Simulation summary

Formula  Symmetry  System  Theory  Remark  Result
SrAuSb  P-6m2  -  GGA-PBEsol  -  density ρ 8.09 g/cm3; DOS at the Fermi level 0.30 per eV per atom
CrGeO3(OH)  Pm  -  r²SCAN  -  magnetization M 0.0 μB/atom
Ag5CuSn6  No. 164  -  PET-OMat-S (machine-learned potential)  -  elastic constant C11 62.25 GPa; elastic constant C12 66.90 GPa; elastic constant C13 41.67 GPa; elastic constant C33 87.56 GPa; elastic constant C44 21.39 GPa
barium orthovanadate  No. 166  -  r²SCAN  -  shear elastic modulus 35 GPa; elastic modulus (E) 92 GPa
YRhPd4Au2  P4/mmm  -  GGA-PBE  -  density ρ 12.37 g/cm3; decomposition energy (negative if stable) 97 meV per atom; atomisation energy per atom 4.22 eV per atom; DOS at the Fermi level 1.11 per eV per atom
WMoO6  No. 31  isolated sheet, 1-layer  rVV10  -  cleaving energy 0.4 J m-2
gamma-TiAl  P4/mmm  at 6 GPa  PET-OMAD-S (machine-learned potential)  without LO-TO splitting  ω_max(Γ) 338 cm^-1
BiSbSeTe2  No. 12  isolated sheet, thickness of 3 layers  MACE-MPA-0+D3(BJ) (machine-learned potential)  -  cleaving energy 0.4 J m-2